DFT results

Calculations on Sr-åkermanite (strontium magnesium disilicate) with HSE yield a unit-cell volume of 332.9 Å³ and a number of atoms in the cell of 24.

Calculations on Ba2GeMg2Si (No. 26) with revM06 yield a unit-cell volume (12 atoms) of 335.7 Å³ and a volume per atom of 27.98 Å³.

With PET-MAD-S 1.6 (machine-learned potential), we obtain for Au3CuSn4 (No. 12) a unit-cell volume (Z = 2) of 350.4 Å³ and a volume per atom of 21.90 Å³.

Calculations on GeLi2O4Rb2 (No. 2) with r²SCAN yield a unit-cell volume of 269.3 Å³, a number of atoms in the cell of 18 and a volume per atom of 14.96 Å³.

With r2SCANh, we obtain for La4O24Pb4Ti7 (No. 64) a unit-cell volume of 2023 Å³ and a number of atoms in the cell of 156.

Calculations on Ag3Pd5 (No. 69) with EAM (force field) yield a unit-cell volume of 493.7 Å³, a number of atoms in the cell of 32 and a volume per atom of 15.43 Å³.

Calculations on ordered Al0.5In0.5N (No. 115) with GGA-PBEsol yield a unit-cell volume of 51.08 Å³ and a number of atoms in the cell of 4.

Calculations on GeLaRu2Si (No. 107) with r²SCAN yield a unit-cell volume of 183.2 Å³, a number of formula units Z of 2 and a volume per atom of 18.32 Å³.

Calculations on Cl6Cu2Re (No. 34) with r2SCAN+rVV10 yield a unit-cell volume (18 atoms) of 387.5 Å³.

With HSE, we obtain for Ruddlesden-Popper barium orthostannate (No. 139) a unit-cell volume of 228.8 Å³, a number of atoms in the cell of 14 and a volume per atom of 16.34 Å³.

With GGA-PBEsol, we obtain for t-zirconium dioxide a unit-cell volume (6 atoms) of 66.59 Å³.

Calculations on BrCsF2Ge (No. 11) with r2SCAN+rVV10 yield a unit-cell volume of 270.8 Å³ and a number of formula units Z of 2.